Simulation summary

With r²SCAN, we obtain for Li substituting for Al in Ti2AlN (P63/mmc) (1 in 8) a near-Fermi-level density of states (DOS, window half-width ≈ 0.4 eV) of 0.467 states/eV per atom.

With AM05, we obtain for Si-site Cu (Cu_Si) in nickel disilicide (Fm-3m) (1 in 32) (remark: doubtful) a near-Fermi-level density of states (DOS, window half-width ≈ 0.4 eV) of 0.286 states/eV per atom.

With HSE06, we obtain for HfV8Mo3 (P3m1) a near-Fermi-level density of states (DOS, window half-width ≈ 0.4 eV) of 0.469 states/eV per atom.

With r²SCAN, we obtain for K substituting for Sr in Sr2Pt3AgSb4 (C222) (1 in 6) a near-Fermi-level density of states (DOS, window half-width ≈ 0.4 eV) of 0.386 states/eV per atom.